First-principles data

Q: What does r2SCAN+rVV10 give for K3TaPo4 in I-43m?
A: The average electron effective mass is 0.92 m_0.

Task: estimate the DFT (r2SCAN) result for tetragonal ZnSrGeS₄ in I-4.
Answer: average electron effective mass 0.59 m_0

Q: What does r2SCAN+rVV10 give for monoclinic Ga₂SrBr₄ in C2/m?
A: The average electron effective mass is 0.88 m_0.

Task: estimate the DFT (r2SCAN) result for orthorhombic DyNdS₃ in Pnma.
Answer: average electron effective mass 0.40 m_0